{"compound": "BaAgCuTe2", "space_group": "Pnma", "method": "HSE06+D3", "unit cell volume [Å³]": 525.0, "number of formula units Z": 4}
{"compound": "tetragonal BNaO2", "space_group": "I-42d", "method": "r2SCANh", "cell volume [Å³]": 133.9, "number of formula units Z": 4, "volume per atom [Å³]": 8.370}
{"compound": "monoclinic CdMgSn2Te4", "space_group": "P2/m", "method": "PET-MAD-S 1.6 (machine-learned potential)", "volume of the unit cell [Å³]": 239.2, "number of atoms in the cell": 8}
{"compound": "orthorhombic IrV5", "space_group": "Cmmm", "method": "r2SCAN meta-GGA", "volume of the conventional unit cell [Å³]": 158.9, "number of formula units Z": 2}
{"compound": "tetragonal AlGa3N4", "space_group": "P-4m2", "method": "DFT (PBEsol)", "volume of the unit cell [Å³]": 89.10, "number of formula units Z": 1}
{"compound": "monoclinic Cu2Ga2SSe3", "space_group": "C2", "method": "HSE06 hybrid DFT", "cell volume (16 atoms) [Å³]": 341.0, "volume per atom [Å³]": 21.31}
{"compound": "monoclinic ITe3", "space_group": "C2/m", "method": "rev-vdW-DF2", "cell volume [Å³]": 560.8, "number of formula units Z": 4}
{"compound": "tetragonal Ni2PtTi", "space_group": "P4/mmm", "method": "r2SCAN meta-GGA", "unit cell volume (4 atoms) [Å³]": 50.86}